Simulation summary

Calculations on Sc3AlO6 (R-3, No. 148) with DFT (r2SCAN) yield a cell volume (hexagonal axes, 60 atoms) of 658.8 Å³.

Calculations on Ba2AgAl2O6 (C2/m) with DFT (r2SCAN) yield a cell volume of 374.1 Å³, a number of formula units Z of 2 and a volume per atom of 17.01 Å³.